Computed values

With r²SCAN, we obtain for CuAlGe2S6 in C2/c, monoclinic a unit-cell volume (40 atoms) of 886.8 Å³.
With r²SCAN, we obtain for Fe18Al20Ge in P2/m, monoclinic a volume of the conventional unit cell (Z = 1) of 514.0 Å³.
Calculations on Ir3Sn7 in Im-3m with r²SCAN yield a cell volume V of 838.0 Å³, a number of atoms in the cell of 40 and a volume per atom of 20.95 Å³.
With LDA, we obtain for AgSCO3F3 in R-3, rhombohedral a cell volume (hexagonal axes) of 707.5 Å³, a number of atoms in the cell of 54 and a volume per atom of 13.10 Å³.
Calculations on Ca2VH6 in Fm-3m, cubic with r²SCAN yield a unit cell volume of 388.1 Å³ and a number of formula units Z of 4.
Calculations on HfZrZnIn in I4/mmm, tetragonal with r²SCAN+D3(BJ)-ATM yield a unit cell volume of 313.4 Å³ and a number of formula units Z of 4.
Calculations on Zr4RhCu3 in R-3m, rhombohedral with r²SCAN yield a conventional cell volume (hexagonal axes) of 417.1 Å³ and a number of atoms in the cell of 24.
Calculations on MnPt2Co3 in C2/m with PBEsol yield a volume of the unit cell of 148.7 Å³ and a number of formula units Z of 2.
Calculations on Pa3P4 in I-43d, cubic with r²SCAN yield a cell volume V (Z = 4) of 570.4 Å³ and a volume per atom of 20.37 Å³.
Calculations on In2SiGeO7 in Cm, monoclinic with SevenNet-l3i5+D3(BJ) (machine-learned potential) yield a volume of the unit cell of 278.8 Å³, a number of formula units Z of 2 and a volume per atom of 12.67 Å³.
With r²SCAN, we obtain for GeSi5 in I-4m2, tetragonal a volume of the conventional unit cell of 246.4 Å³, a number of atoms in the cell of 12 and a volume per atom of 20.53 Å³.
With r²SCAN, we obtain for Ca2AlTaO6 in R-3, rhombohedral a unit cell volume (hexagonal axes, 30 atoms) of 333.3 Å³ and a volume per atom of 11.11 Å³.
Calculations on LaAuSi in I-4m2, tetragonal with r²SCAN yield a volume of the unit cell (Z = 4) of 281.5 Å³.
With PBEsol, we obtain for La3FeSb in P4mm, tetragonal a unit-cell volume (5 atoms) of 136.9 Å³.
With HSE06, we obtain for CaFeOS in P21, monoclinic a cell volume (Z = 2) of 143.0 Å³ and a volume per atom of 17.87 Å³.
Calculations on LuF3 in P-3m1 with LDA yield a unit cell volume of 52.74 Å³ and a number of formula units Z of 1.
Calculations on ZrZn2Sb in I-4m2, tetragonal with PET-OMAD-S (machine-learned potential) yield a volume of the conventional unit cell (Z = 2) of 145.4 Å³ and a volume per atom of 18.18 Å³.
With HSE06, we obtain for LiGePSe in R3m, rhombohedral a volume of the unit cell (hexagonal axes, Z = 3) of 257.1 Å³ and a volume per atom of 21.42 Å³.
With r²SCANh, we obtain for Nd2Te3 in Pnma, orthorhombic a conventional cell volume of 659.8 Å³ and a number of atoms in the cell of 20.
With r²SCAN, we obtain for Zr2GeN4 in Pmma, orthorhombic a cell volume V of 174.4 Å³, a number of atoms in the cell of 14 and a volume per atom of 12.46 Å³.
Calculations on HfMoO4 in Cmmm, orthorhombic with r²SCAN0 yield a volume of the unit cell of 142.8 Å³ and a number of formula units Z of 2.
With EAM (force field), we obtain for TiMo2 in I4/mmm a conventional cell volume of 96.47 Å³ and a number of atoms in the cell of 6.
With r²SCAN, we obtain for Fe6Ga2B in Fm-3m, cubic a volume of the conventional unit cell (Z = 4) of 423.4 Å³.
Calculations on ScGe2BiTe5 in R3m, rhombohedral with r²SCAN+rVV10 yield a unit cell volume (hexagonal axes, 27 atoms) of 820.8 Å³ and a volume per atom of 30.40 Å³.
With r²SCAN, we obtain for BiMnS2Cl in Pnma, orthorhombic a unit cell volume of 480.4 Å³, a number of atoms in the cell of 20 and a volume per atom of 24.02 Å³.
With r²SCAN+rVV10, we obtain for beta-Ag2CdI4 in I-4, tetragonal a cell volume (14 atoms) of 509.6 Å³.
Calculations on W2MoZn in P4/nmm, tetragonal with r²SCAN yield a cell volume (8 atoms) of 124.1 Å³ and a volume per atom of 15.51 Å³.
With PET-OMat-S+D3(BJ) (machine-learned potential), we obtain for Zn3S2Se in Cmc21, orthorhombic a volume of the unit cell of 491.8 Å³ and a number of atoms in the cell of 24.
Calculations on Sc2Sn5 in Pmmn, orthorhombic with r²SCAN yield a volume of the conventional unit cell of 338.5 Å³ and a number of formula units Z of 2.
With r²SCAN, we obtain for C15b NdMgNi4 a unit cell volume of 347.5 Å³, a number of atoms in the cell of 24 and a volume per atom of 14.48 Å³.
Calculations on CoZnAl in Fdd2, orthorhombic with r²SCAN yield a cell volume of 297.6 Å³ and a number of atoms in the cell of 24.
With PBEsol, we obtain for AgPb3 in I4/mmm, tetragonal a conventional cell volume of 212.8 Å³ and a number of formula units Z of 2.